Computed values

[r2SCAN+rVV10] C4H13Na5O16P2 (C2/c, No. 15): C46 = 1.0 GPa